First-principles data

According to r2SCAN, Cr6Ni16Si7 (Fm-3m) has a B_0 of 187 GPa.

At the r2SCAN level, intermetallic Fe6RhIr3 (P21/m) shows an occupation n_3d per Fe atom of 6.5, a centre of gravity of the occupied Fe 3d states with respect to the Fermi energy of -3.55 eV, an occupation n_4d per Rh atom of 8.4, a centre of gravity of the occupied Rh 4d states with respect to the Fermi energy of -3.36 eV, an occupation n_5d per Ir atom of 8.1 and a centre of gravity of the occupied Ir 5d states with respect to the Fermi energy of -3.47 eV.

At the r2SCAN level, C11b TaNi2 shows a B_0 of 235 GPa.

At the HSE06 level, Hf2TiRu (P4/mmm) (+1.5% biaxial strain in the (001) plane) shows a theoretical E_gap of 0.0 eV.